crystal; system; functional; remark; result
amorphous Hf–Si–O (16.7 at.% Hf, 16.7 at.% Si and 66.7 at.% O); Te_Hf defect, mean of the individual site values; HSE06; "this method failed its lab check; a learned potential made the glass"; "effective correlation energy U (charge +1) -0.60 eV; effective correlation energy U (charge 0) 3.41 eV"
amorphous Al2O3; interstitial Ag, mean over sites; HSE06; "this method failed its lab check; a learned potential made the glass; only 3 of 6 sites gave a value"; effective correlation energy U (charge +2) 0.65 eV
amorphous Zr–Si–O (16.7 at.% Zr, 16.7 at.% Si and 66.7 at.% O); Ti_Zr defect, mean of the individual site values; HSE06; "this method failed its lab check; a learned potential made the glass; only 1 of 6 sites gave a value"; effective correlation energy U (charge -1) 0.78 eV
amorphous Hf–Si–N–O (18.2 at.% Hf, 18.2 at.% Si, 18.2 at.% N and 45.5 at.% O); Ta_Hf defect, mean of the individual site values; HSE06; "this method failed its lab check in oxides; a learned potential made the glass"; effective correlation energy U (charge 0) 0.20 eV